First-principles data

| Formula | Space group | Functional | Cell volume [Å³] | Number of atoms in the cell | Volume per atom [Å³] |
|---|---|---|---|---|---|
| orthorhombic bismuth trichloride (BiCl₃) | Cmc2₁, No. 36 | r2SCAN+D4 | 425.0 | 16 | 26.56 |
| trigonal Ta₂SnS₄Se₂ | P3m1, No. 156 | rev-vdW-DF2 | 193.7 | 9 | 21.53 |